Computed values

With PBEsol, we obtain for tetragonal NbSn2 (I4/mmm, No. 139) a unit cell volume (6 atoms) of 121.9 Å³.

With r2SCAN, we obtain for tetragonal Ru5Sc4Y (P4/mmm, No. 123) a cell volume V (Z = 1) of 169.6 Å³.

With rigid-ion Morse (force field), we obtain for rhombohedral O3SnSr (R-3c, No. 167) a conventional cell volume (hexagonal axes, Z = 6) of 401.6 Å³ and a volume per atom of 13.39 Å³.

Calculations on rhombohedral CsGeI3 with PET-MAD-S 1.6 (machine-learned potential) yield a volume of the conventional unit cell (hexagonal axes, 15 atoms) of 662.4 Å³.